Calculated properties

[DFT (LDA)] PbSnTe2 (space group R-3m): unit-cell volume (hexagonal axes, 12 atoms) = 375.5 Å³
[DFT-r2SCAN] magnesium molybdenum nitride (MgMoN2) (space group P63/mmc, #194): unit-cell volume (Z = 2) = 77.16 Å³, volume per atom = 9.645 Å³
[r2SCAN+U+rVV10] CuGa2Si4O12 (space group C2, #5): unit-cell volume (Z = 2) = 441.9 Å³
[r2SCAN+rVV10] lithium cerium phosphide (Li2CeP2) (space group P-3m1, #164): unit-cell volume (Z = 1) = 98.40 Å³
[r2SCAN0] Os (space group P63/mmc): unit-cell volume (2 atoms) = 27.34 Å³, volume per atom = 13.67 Å³
[PBE+D3] c-BAs: unit-cell volume (Z = 4) = 110.1 Å³
[DFT-PBEsol] ordered Sn0.5Si0.5 (space group F-43m, #216): unit-cell volume = 215.3 Å³, number of atoms in the cell = 8
[DFT-PBEsol] Ru6PtPd intermetallic (space group Fm-3m, #225): unit-cell volume (Z = 4) = 436.4 Å³
[MACE-MPA-0 (machine-learned potential)] CaZnPN (space group P4/nmm): unit-cell volume = 122.9 Å³, number of formula units Z = 2
[r2SCAN+rVV10] K2LaCeS4 (space group P2/m): unit-cell volume (8 atoms) = 226.5 Å³
[DFT-r2SCAN] KHf2N3 (space group Cmcm): unit-cell volume = 375.1 Å³, number of atoms in the cell = 24
[CHGNet 0.3.0+D3(BJ) (machine-learned potential)] CaAl2SnO6 (space group R32): unit-cell volume (hexagonal axes) = 303.5 Å³, number of atoms in the cell = 30, volume per atom = 10.12 Å³
[DFT-PBE] AgSbTe2 (space group R-3m): unit-cell volume (hexagonal axes, 12 atoms) = 343.3 Å³
[PBE+U] double perovskite Ba2MnWO6: unit-cell volume = 572.0 Å³, number of atoms in the cell = 40, volume per atom = 14.30 Å³
[DFT-PBEsol] L21 FeCo2Ga: unit-cell volume = 178.5 Å³, number of atoms in the cell = 16
[MACE-MPA-0 (machine-learned potential)] AlB2-type LuB2: unit-cell volume (3 atoms) = 33.45 Å³
[DFT-r2SCAN] Cu16Zn7CrSn8S32 (space group C2, #5): unit-cell volume (Z = 2) = 2543 Å³, volume per atom = 19.87 Å³
[DFT-PBEsol] Ga2SeTe2 (space group Cc): unit-cell volume = 579.2 Å³, number of formula units Z = 4, volume per atom = 28.96 Å³
[SevenNet-0 (machine-learned potential)] RuRh intermetallic (space group R-3m, #166): unit-cell volume (hexagonal axes, 6 atoms) = 84.27 Å³, volume per atom = 14.04 Å³
[SevenNet-l3i5 (machine-learned potential)] Rb5AgC2O6F2 (space group Pm): unit-cell volume (Z = 1) = 315.5 Å³
[r2SCAN+U+rVV10] mercury vanadium bromide (Hg2V3Br8) (space group C2/m, #12): unit-cell volume (26 atoms) = 846.0 Å³, volume per atom = 32.54 Å³
[DFT-PBE] VMoNiGa2 intermetallic (space group Cmce, #64): unit-cell volume (Z = 8) = 579.6 Å³
[DFT-r2SCAN] HfPt2Ni intermetallic (space group I4/mmm, #139): unit-cell volume (8 atoms) = 121.1 Å³, volume per atom = 15.14 Å³
[DFT-HSE06] La3LuS4TeSe (space group P1, #1): unit-cell volume (Z = 1) = 327.5 Å³, volume per atom = 32.75 Å³